DFT results

Calculations on Rb2LiIrCl6 in P-3m1 with r2SCAN + spin-orbit coupling yield an energy separation of the spin-split valence bands of 0.00 meV, a valence-band spin-splitting coefficient α of 0.00 eV Å, a conduction-band spin splitting Δc of 0.00 meV and a spin-splitting coefficient α for conduction electrons of 0.00 eV Å.

Calculations on SnAgLu2 in Fm-3m (constrained to the Y2AgSn lattice) with SCAN yield an electronic density of states near the Fermi level (within about 0.2 eV) of 0.839 states/eV per atom and an average Fermi velocity of 4.086 10⁵ m/s.

Calculations on Al2Ga3InP6 in Cm with PET-OMAD-S (machine-learned potential) yield a lowest optical-branch frequency at the BZ center (negative for an imaginary mode) of 52.06 cm-1.

With DFT-r2SCAN, we obtain for Ba3LaTa2O9 in P-3m1 a Drude plasma frequency of 2.62 eV, a Fermi velocity vF (rms) of 4.01 ×10⁵ m/s, a ρ0λ product of 29.2 ×10⁻¹⁶ Ω m², a lowest Drude plasma frequency of 2.47 eV, a maximum plasma energy ħω_p of 2.69 eV and a ρ0λ along the best axis of 28.4 ×10⁻¹⁶ Ω m².

Calculations on ZnHf3 in Pm-3m with DFT-r2SCAN yield a Hf 5d partial density of states at the Fermi level per eV per Hf atom of 0.67 and a Zn 3d partial density of states at the Fermi level per eV per Zn atom of 0.012.

With r2SCAN+rVV10, we obtain for ordered Bi2Te2.5S0.5 in Cm a DOS-weighted average of E − E_VBM over occupied Te 5p states of -2.31 eV, a 3p orbital population per S atom (occupied states) of 4.6 and a DOS-weighted average of E − E_VBM over occupied S 3p states of -2.69 eV.

With r2SCAN with HSE06 band edges, we obtain for the point defect N_O in Sr2CaB2O6 in R-3m (remark: The perfect crystal gains by a distortion that a defect or a carrier set off in another calculation, so it is probably unstable at 0 K, and these numbers are for the undistorted form) an emission FWHM at 300 K for electron capture in charge state 0 of 0.74 eV.

Calculations on AlSc6Te2 in P-62m with DFT-r2SCAN yield a Vzz(Al) of -2.15 ×10²¹ V/m², an EFG asymmetry parameter η at the Al site of 0.00, a magnitude of the Al quadrupole coupling constant of 7.61 MHz, a highest zero-field quadrupole resonance frequency of the Al nuclei of 2.28 MHz, a Vzz(Te) of -2.47 ×10²¹ V/m² and an EFG asymmetry parameter η at the Te site of 0.00.

With DFT-r2SCAN, we obtain for Sc2AuSi2 in P4/mbm a mean imaginary part of the interband dielectric function from 800 to 2500 nm of 23.

Calculations on Al2SeS2 in Cc with DFT-HSE06 yield a cell volume per atom of 23.2 Å³/atom.

With DFT-r2SCAN, we obtain for Sn12Ni4Y in Im-3 a DOS at the Fermi level of 0.36 per eV per atom.

With r2SCAN+rVV10, we obtain for Bi4InCa2 in I4/mmm (remark: metallic, and in good metals electrons carry most of the heat) a B/G ratio of 2.70, a longitudinal speed of sound of 2.88 km s⁻¹, a shear wave velocity of 1.43 km s⁻¹, a mean sound speed of 1.61 km s⁻¹, a TD of 152 K and a κ_min of 0.32 W m-1 K-1.

Calculations on amorphous Al0.7Si0.3O1.65 on GaN with r2SCAN with hybrid band edges (remark: a learned potential made the glass; this method failed a lab check: barrier for electrons) yield an electron barrier from the semiconductor into the insulator of 3.329 eV.

Calculations on Ba2Zn4InAl3 in P-4m2 with DFT-r2SCAN yield a modulus of rigidity of 32.3 GPa, a Young's modulus of 80.2 GPa, a Poisson's ratio σ of 0.24, a calculated density of 5.23 g cm⁻³, an incompressibility K of 51.2 GPa and a universal elastic anisotropy (AU) of 0.31.

With r2SCAN+rVV10, we obtain for GaLuBaO2Se2 in Pnma a ΔEf of -2.31 eV/atom.

With DFT-HSE06, we obtain for CrGe2F6 in C2/c a calculated smallest direct gap of 3.67 eV.